Calculated properties

MnInCr2O6 (P1)
functional: r2SCAN+U
energy above hull: 69 meV/atom
density: 5.83 g/cm³